Pb3(AsO4)2 (P21/c); Boltzmann equation in r²SCAN+rVV10; ⟨Γ/ω⟩ (phonon BTE, r2SCAN, 300 K) 16.80 %